K$_{3}$(BH$_{4}$)H$_{2}$ (space group P3m1) | DFT (PBE) | magnetic moment: 0.00 μB/formula unit
HfMnAl (space group Cmcm) | r2SCAN meta-GGA | magnetic moment: 0.00 μB/formula unit
GdNi$_{2}$In$_{7}$ (space group I4/mmm) | PBE+U | magnetic moment: 0.00 μB/formula unit
Ag$_{2}$Li$_{2}$RhO$_{4}$ (space group C2/m) | DFT (PBEsol) (remark: another spin order may be lower) | magnetic moment: 0.92 μB/formula unit